Computed values

compound, symmetry, system, functional, theoretical SOC-included offset of the absorption edge above Eg [eV], refractive index n at 589 nm (with SOC), SOC-included refractive-index anisotropy Δn at 589 nm
YAgTe2, No. 113, "gap: G0W0, wavelength: 589, thickness: 500", "an independent-particle absorption spectrum with spin-orbit coupling (r²SCAN, with G0W0's shift)", 0.21, 3.48, 0.110